intermetallic Y2Au3GaAl4 (space group P-4m2) / r2SCAN / ⟨v_F²⟩^(1/2): 0.76 ×10⁶ m/s / logarithmic average phonon frequency ω_log: 12 meV / coupling-weighted RMS phonon energy: 18 meV / λ⟨(ħω)²⟩: 140 meV² / phonon energy at which the cumulative electron-phonon coupling λ(ω) reaches half its total: 12 meV / highest phonon energy ħω_max: 45 meV